Computed values

According to MACE-MPA-0 (machine-learned potential), stishovite (SiO2) has an energy relative to the Pa-3 structure of -369.1 meV/atom.

At the SCAN level, CS2 in P-3m1 (remark: doubtful: it includes the strain energy of another functional's geometry) shows an energy relative to the Pa-3 structure of 1259 meV/atom.